{"formula": "B₂NAs", "sg": "P-6m2", "xc": "GFN1-xTB (tight binding)", "remark": "doubtful: it relaxed to a cell whose proportions differ from the given one's by over 8%", "volume of the conventional unit cell [Å³]": 49.26, "number of atoms in the cell": 4}
{"formula": "Al₂B₂N₃P", "sg": "P3m1", "xc": "PBE+D3(BJ)", "volume of the conventional unit cell [Å³]": 206.1, "number of atoms in the cell": 16, "volume per atom [Å³]": 12.88}
{"formula": "CaZrSi₂O₇", "sg": "C2", "xc": "SevenNet-0+D3(BJ) (machine-learned potential)", "volume of the conventional unit cell [Å³]": 277.4, "number of formula units Z": 2, "volume per atom [Å³]": 12.61}
{"formula": "Zn₃SeTe₂", "sg": "P3m1", "xc": "PBE", "volume of the conventional unit cell (6 atoms) [Å³]": 165.2}
{"formula": "Zr₃CoZn", "sg": "P4/mmm", "xc": "r2SCAN", "volume of the conventional unit cell [Å³]": 187.0, "number of formula units Z": 2}
{"formula": "V₂MoZrN₄", "sg": "P-6m2", "xc": "vdW-DF3-opt1", "volume of the conventional unit cell (8 atoms) [Å³]": 78.56, "volume per atom [Å³]": 9.820}
{"formula": "Pb₄SSeTe₂", "sg": "P4/mmm", "xc": "GFN1-xTB (tight binding)", "volume of the conventional unit cell [Å³]": 221.0, "number of formula units Z": 1}
{"formula": "matlockite (PbFCl)", "xc": "r2SCAN", "volume of the conventional unit cell [Å³]": 122.3, "number of formula units Z": 2, "volume per atom [Å³]": 20.38}
{"formula": "Bi2Fe4O9", "sg": "Pbam", "xc": "revTPSS", "volume of the conventional unit cell (Z = 2) [Å³]": 405.9}
{"formula": "Rb₂MgCl₂Br₂", "sg": "I4/mmm", "xc": "PET-MAD-S 1.6 (machine-learned potential)", "volume of the conventional unit cell (14 atoms) [Å³]": 431.7}
{"formula": "Cd3ZnSn2O8", "sg": "Pm", "xc": "PBEsol", "volume of the conventional unit cell [Å³]": 171.9, "number of formula units Z": 1}
{"formula": "Ca2Co2RuGe5", "sg": "Ibam", "xc": "r2SCAN", "volume of the conventional unit cell (40 atoms) [Å³]": 668.8}
{"formula": "cobalt mononitride", "sg": "P6₃mc", "xc": "MACE-MPA-0 (machine-learned potential)", "volume of the conventional unit cell [Å³]": 38.51, "number of formula units Z": 2, "volume per atom [Å³]": 9.627}
{"formula": "UFe₂Ge₂", "sg": "I4/mmm", "xc": "rVV10", "volume of the conventional unit cell (10 atoms) [Å³]": 161.4, "volume per atom [Å³]": 16.14}
{"formula": "TaCoSi", "sg": "F-43m", "xc": "GAM", "volume of the conventional unit cell (12 atoms) [Å³]": 173.0}
{"formula": "NaGaS₃", "sg": "P2₁", "xc": "r2SCAN", "volume of the conventional unit cell (Z = 2) [Å³]": 230.8}
{"formula": "MnNiSn", "sg": "Cmcm", "xc": "r2SCAN", "volume of the conventional unit cell (12 atoms) [Å³]": 184.2}
{"formula": "RuNb₂O₆", "sg": "Pbcn", "xc": "r2SCAN+U", "volume of the conventional unit cell [Å³]": 408.6, "number of formula units Z": 4}
{"formula": "ZnNi₂In", "sg": "P6₃/mmc", "xc": "SevenNet-0 (machine-learned potential)", "volume of the conventional unit cell (Z = 2) [Å³]": 116.7, "volume per atom [Å³]": 14.59}
{"formula": "NiAu₆Zn₂", "sg": "C2/m", "xc": "r2SCAN", "volume of the conventional unit cell [Å³]": 286.9, "number of formula units Z": 2, "volume per atom [Å³]": 15.94}
{"formula": "CoPt₃O₆", "sg": "Cmmm", "xc": "PBEsol", "remark": "not the ground state", "volume of the conventional unit cell [Å³]": 219.6, "number of atoms in the cell": 20, "volume per atom [Å³]": 10.98}
{"formula": "PbHgS₂", "sg": "Amm2", "xc": "vdW-DF-C09", "volume of the conventional unit cell [Å³]": 194.4, "number of atoms in the cell": 8}
{"formula": "Cu₂TeI₃Br₃", "sg": "P1", "xc": "PBEsol+D3(BJ)", "remark": "doubtful: this method may have relaxed the cell to another structure than the given one", "volume of the conventional unit cell [Å³]": 254.0, "number of atoms in the cell": 9}
{"formula": "cubic perovskite SrFeO3", "sg": "Pm-3m", "xc": "SevenNet-0 (machine-learned potential)", "volume of the conventional unit cell [Å³]": 59.97, "number of atoms in the cell": 5, "volume per atom [Å³]": 11.99}